| crystal | space group | theory | result |
|---|---|---|---|
| ScMn₄Si₂ | P4₂/mnm | DFT-r2SCAN | total magnetic moment per atom 0.00 μB per atom |
| TlBa₂PuF₈ | I-4m2 | r2SCAN+U | average QTAIM atomic volume of Tl 28.0 Å³; average QTAIM atomic volume of Ba 24.3 Å³; average QTAIM atomic volume of Pu 18.4 Å³; average QTAIM atomic volume of F 15.6 Å³ |